Computed values

1. ScW2 (space group Fd-3m), (111) surface: r²SCAN vacuum work function 3.0 eV
2. Ti2CuGa3 (space group Cm): r²SCAN average QTAIM charge of Ti 1.20 e, average QTAIM charge of Cu -0.66 e, average QTAIM charge of Ga -0.58 e
3. Hf2CdC (space group P63/mmc): r²SCAN average volume per atom 18 Å3/atom
4. Cu2GeSe3 (space group P31m): GGA-PBEsol average DOS within approximately ±0.4 eV of the Fermi level 0.461 states/eV per atom
5. KSrHgAs (space group F-43m): r²SCAN calculated smallest direct gap 1.222 eV
6. Cs3BiPa2O9 (space group P-3m1): r²SCAN E_form -2.6 eV atom⁻¹
7. Sr2CuF6 (space group Cmce): r²SCAN net spin moment 0.1 μ_B/atom
8. La3Ir2 (space group R-3c): r²SCAN DOS at EF with SOC 0.44 per eV per atom, binding energy per atom relative to free atoms (SOC included) 5.55 eV atom⁻¹
9. ScNi2Zn2 (space group C2/m): r²SCAN absorption cross section per particle volume (C_abs/V) for a small sphere immersed in water, 400 to 700 nm 16 μm²/μm³, absorption cross section per particle volume (C_abs/V) for a small sphere immersed in water, 700 to 1350 nm 5.5 μm²/μm³
10. CaLa3Ir8 (space group R3m): r²SCAN average QTAIM charge of Ca 1.37 e, average QTAIM charge of La 1.50 e, average QTAIM charge of Ir -0.73 e
11. Al2CTe (space group I-42d): HSE06 net spin moment 0.0 μ_B/atom
12. Ca2AlRuO6 (space group P4/mmm): r²SCAN magnitude of e²qQ/h at the Al site 4.36 MHz, highest ν_NQR(Al) 1.31 MHz, principal component of the electric field gradient at the ruthenium site 6.35 ×10²¹ V/m², ηQ(Ru) 0.00, magnitude of e²qQ/h at the Ru site 70.7 MHz, highest ν_NQR(Ru) 21.2 MHz
13. Fe7Ga (space group I4/mmm): r²SCAN Fe 3d orbital occupancy per atom 6.8, Fe 3d-band center vs. EF (occupied states) -2.41 eV, Ga 4s orbital occupancy per atom 1.3, Ga 4s-band center vs. EF (occupied states) -7.62 eV, Ga 4p orbital occupancy per atom 2.9, Ga 4p-band center vs. EF (occupied states) -3.83 eV
14. anti-Th3P4-type La4Sb3, (4 1 1)-oriented surface: r²SCAN γ_surf 0.9 J m-2
15. Hf(CN2)2 (space group Pbcn): r²SCAN energy separation ΔE to the next valence band 0.05 eV
16. Ag2CdSnS4 (space group Pc), Li_Cd defect, at the chemical potential limit most favorable to the defect: r2SCAN+rVV10 with HSE06 band edges (remark: further charges may be stable) E_f(q = +1, EF = E_VBM) 0.98 eV, E_f(q = -1, EF = E_VBM) 1.13 eV
17. zinc-blende BP: RPBE calculated band gap Eg 1.3 eV [measured: band gap 2.1 eV]
18. Ca3Pd8In (space group R3m): r²SCAN compression modulus 110 GPa
19. AlY2Sc (space group P4/mmm): PET-MAD-S 1.6 (machine-learned potential) (remark: doubtful: it relaxed to a cell whose proportions differ from the given one's by over 8%) lowest optical phonon frequency at Γ (imaginary shown as negative) 108.5 cm^-1
20. lacunar spinel GaMo4Se8: r²SCAN closest Ga–Se contact distance 2.42 Å, closest Mo–Se contact distance 2.46 Å
21. Sr3Bi2O6 (space group I4/mmm), (1 1 0)-oriented surface: r²SCAN (remark: perhaps lowered by a distortion) γ_surf 1.1 J m-2
22. La5Mg4Zn (space group P4/mmm): r²SCAN P(EF) 1 %
23. AgZn2InPo4 (space group I-42m): Boltzmann equation in r2SCAN (remark: without scattering by electrons) κL,max/κL,min at 300 K (r2SCAN, BTE) 1.15, κ_lat along the lowest-conductivity axis (T = 300 K, BTE, r²SCAN) 1.79 W/(m·K), average lattice thermal conductivity at 300 K (r2SCAN) 1.97 W/(m·K)
24. NaHgPO4 (space group Cmcm): r2SCAN shifted to the HSE06 gap refractive index na at 589 nm 1.73, refractive index at 589 nm for light polarized along b 1.81, refractive index along the c axis at 589 nm 1.94
25. Pd2ZnIn (space group Fm-3m): r²SCAN absorption cross section per particle volume (C_abs/V) for a small sphere immersed in water, 400 to 700 nm 38 μm²/μm³, absorption cross section per particle volume (C_abs/V) for a small sphere immersed in water, 700 to 1350 nm 1.3 μm²/μm³
26. Y2VAsO8 (space group I-4m2): HSE06 calculated smallest direct gap 5.059 eV
27. Hf2ZrInN (space group P4/mmm): r²SCAN mean Bader atomic volume of hafnium 17.0 Å³, mean Bader atomic volume of zirconium 16.5 Å³, mean Bader atomic volume of indium 27.2 Å³, mean Bader atomic volume of nitrogen 12.1 Å³
28. BaLaCuSeS2 (space group Cmcm): r2SCAN + SOC Seebeck coefficient S (undoped, DOS scattering, 900 K) -860 μV K⁻¹
29. Fr3YbF6 (space group R-3m): r²SCAN hull distance 0.0 meV atom⁻¹, mass density 6.12 g/cm^3, ΔEf with SOC -3.392 eV atom⁻¹
30. Ca3Au3Ga (space group C2/m): r²SCAN DOS(EF) 0.54 per eV per atom
31. Sr3Ni4Zn2 (space group C2/m): r²SCAN ρλ along the worst axis 30.4 ×10⁻¹⁶ Ω m²
32. Cs3KPu2Br9 (space group P-1): r2SCAN+U mean Bader atomic volume of cesium 45.4 Å³, mean Bader atomic volume of potassium 20.2 Å³, mean Bader atomic volume of plutonium 23.0 Å³, mean Bader atomic volume of bromine 46.1 Å³